[r2SCAN+rVV10] C14H20N2O (space group P-1): bulk over shear modulus = 2.16, longitudinal sound speed = 3.87 km/s, transverse sound speed = 2.07 km/s, mean sound speed = 2.31 km/s, Debye temperature = 349 K, minimum lattice thermal conductivity = 1.1 W/(m K)